## beta-cristobalite silicon dioxide (space group I-42d, #122)
HSE results
volume of the unit cell: 185.8 Å³
number of formula units Z: 4

## tetragonal Pb1 Th1 (space group P4/mmm, #123)
r²SCAN results
volume of the unit cell: 60.62 Å³
number of formula units Z: 1
volume per atom: 30.31 Å³

## cubic As3 In4 P1 (space group P-43m, #215)
GGA-PBEsol results
volume of the unit cell: 220.0 Å³
number of atoms in the cell: 8

## orthorhombic As1 Cr3 P1 Pt1 (space group Pmc2_1, #26)
GGA-PBE results
volume of the unit cell (Z = 2): 172.2 Å³

## hexagonal MnCN2 (manganese carbodiimide) (space group P6_3/mmc, #194)
HSE results
remark: not the ground state
volume of the unit cell: 94.17 Å³
number of atoms in the cell: 8
volume per atom: 11.77 Å³

## tetragonal C1 Ge2 O2 (space group I-4m2, #119)
SevenNet-l3i5+D3(BJ) (machine-learned potential) results
remark: doubtful: it relaxed to a cell whose proportions differ from the given one's by over 8%
volume of the unit cell: 133.4 Å³
number of atoms in the cell: 10

## cubic O7 Sm2 V2 (space group Fd-3m, #227)
r2SCAN+U results
volume of the unit cell (Z = 8): 1044 Å³

## tetragonal Fe1 Ga2 Se4 (space group I-42m, #121)
PET-OMat-S (machine-learned potential) results
volume of the unit cell: 348.0 Å³
number of formula units Z: 2

## rhombohedral H1 O3 Ta1 (space group R-3c, #167)
r²SCAN results
volume of the unit cell (hexagonal axes, Z = 6): 267.5 Å³
volume per atom: 8.916 Å³

## AuTaS3 (space group Cmcm)
r²SCAN results
volume of the unit cell: 371.8 Å³
number of atoms in the cell: 20

## orthorhombic Au1 Rb1 Te2 Zn1 (space group Cmme, #67)
r²SCAN results
volume of the unit cell (20 atoms): 673.3 Å³

## trigonal Ga1 Ni4 Sb1 Zr2 (space group P-3m1, #164)
r²SCAN results
volume of the unit cell: 121.0 Å³
number of formula units Z: 1

## tetragonal As2 Cu1 Y1 (space group P4/nmm, #129)
GGA-PBE results
volume of the unit cell: 151.6 Å³
number of formula units Z: 2
volume per atom: 18.96 Å³

## BeInN (space group P4/nmm)
r2SCAN+rVV10 results
volume of the unit cell (6 atoms): 79.26 Å³

## orthorhombic RhGe (rhodium germanide) (space group Pnma, #62)
PET-OMAD-S (machine-learned potential) results
volume of the unit cell (Z = 4): 118.4 Å³

## monoclinic In4 N3 Sb1 (space group Pm, #6)
PET-OMat-S (machine-learned potential) results
volume of the unit cell: 160.0 Å³
number of atoms in the cell: 8
volume per atom: 20.00 Å³

## monoclinic Cs2 F6 Na1 Ni1 (space group C2/m, #12)
r2SCAN+U results
volume of the unit cell (40 atoms): 665.2 Å³

## K2SnHfTe2Se2 (space group P2/m)
SevenNet-l3i5 (machine-learned potential) results
volume of the unit cell: 257.0 Å³
number of formula units Z: 1

## monoclinic Al2 Bi1 O5 (space group C2/c, #15)
r²SCAN results
volume of the unit cell: 351.9 Å³
number of formula units Z: 4

## orthorhombic Au2 Ba1 Mg1 Sn1 (space group F222, #22)
GGA-PBEsol results
volume of the unit cell (Z = 4): 497.1 Å³
volume per atom: 24.85 Å³

## HfV3Si4 (space group Pm)
PET-OMAD-S (machine-learned potential) results
volume of the unit cell: 110.8 Å³
number of atoms in the cell: 8

## trigonal At3 Cs2 K1 (space group P-3m1, #164)
PET-MAD-S 1.6 (machine-learned potential) results
remark: doubtful: it relaxed to a cell whose proportions differ from the given one's by over 8%
volume of the unit cell (Z = 1): 352.1 Å³

## monoclinic Cd2 Pd6 Pt3 Tl1 (space group C2/m, #12)
HSE results
volume of the unit cell (24 atoms): 388.0 Å³
volume per atom: 16.17 Å³

## Ba6Y17InO32 (space group Pm)
r2SCAN+rVV10 results
volume of the unit cell: 849.5 Å³
number of formula units Z: 1